DFT results

When La3Pt3Ge (space group #12) is calculated with r2SCAN, the unit cell volume is 672.0 Å³ and the number of atoms in the cell is 28. We ran r2SCAN on RbFeF6 (space group #166) and found that its unit cell volume (hexagonal axes, Z = 3) is 364.2 Å³ and its volume per atom is 15.18 Å³. We ran rev-vdW-DF2 on RuCo2Si6 (space group P-3m1) and found that its cell volume is 121.3 Å³ and its number of atoms in the cell is 9. When Ti3Nb2C2N3 (space group #44) is calculated with r2SCAN, the unit cell volume is 205.6 Å³ and the number of formula units Z is 2. When Y4Ga2O9 (space group #60) is calculated with r2SCAN, the cell volume V is 757.8 Å³ and the number of atoms in the cell is 60. We ran rVV10 on CO2 (space group #60) and found that its volume of the unit cell is 166.8 Å³ and its number of atoms in the cell is 12. We ran SevenNet-l3i5+D3(BJ) (machine-learned potential) on Bi2Te2Se (space group #166) and found that its unit cell volume (hexagonal axes) is 474.8 Å³, its number of formula units Z is 3 and its volume per atom is 31.66 Å³. We ran r2SCAN on K2Cu2IrO6 (space group C2/m) and found that its unit cell volume (Z = 2) is 303.6 Å³. When TiCu2 (space group #63) is calculated with EAM (force field) (remark: doubtful: it relaxed to a cell whose proportions differ from the given one's by over 8%), the unit-cell volume (12 atoms) is 166.6 Å³. When Ag5Zn6Al (space group C2/m) is calculated with r2SCAN, the unit cell volume (24 atoms) is 372.7 Å³. When La3ZnO6 (space group #36) is calculated with r2SCAN, the unit cell volume (Z = 4) is 637.6 Å³. We ran HSE06 on Ba4Cd2AsP3 (space group #8) and found that its conventional cell volume is 623.7 Å³ and its number of formula units Z is 2. We ran r2SCAN on kyanite (Al2SiO5) (space group #2) and found that its unit cell volume (Z = 4) is 293.4 Å³. When WC-type NbN (space group #187) is calculated with PBEsol, the cell volume V (Z = 1) is 21.31 Å³. When K2AgCuF6 (space group #146) is calculated with r2SCAN, the conventional cell volume (hexagonal axes) is 461.4 Å³ and the number of atoms in the cell is 30. We ran r²SCAN+U on Ba7BiCu4Ir4O24 (space group #2) and found that its cell volume V (80 atoms) is 1070 Å³ and its volume per atom is 13.37 Å³. When hexagonal YSi2 is calculated with BLYP, the conventional cell volume (Z = 1) is 61.31 Å³. When NbRuRhAl (space group #99) is calculated with PBEsol, the unit-cell volume is 57.37 Å³ and the number of formula units Z is 1. When TaNb2N3 (space group #38) is calculated with PBEsol, the conventional cell volume is 127.8 Å³ and the number of atoms in the cell is 12. When Bi2TeSe2 (space group #71) is calculated with r²SCAN+rVV10, the unit cell volume is 333.8 Å³, the number of atoms in the cell is 10 and the volume per atom is 33.38 Å³. We ran r2SCAN on Sc2HfN3 (space group #71) and found that its unit-cell volume is 136.9 Å³, its number of formula units Z is 2 and its volume per atom is 11.41 Å³. We ran LDA on H (space group #65) and found that its unit cell volume is 33.28 Å³ and its number of atoms in the cell is 4. We ran r2SCAN on In2GaTe2Se (space group #107) and found that its unit-cell volume is 325.1 Å³ and its number of formula units Z is 2. When Cs2HoNp3O12 (space group R-3m) is calculated with r2SCAN, the conventional cell volume (hexagonal axes) is 1014 Å³ and the number of atoms in the cell is 54.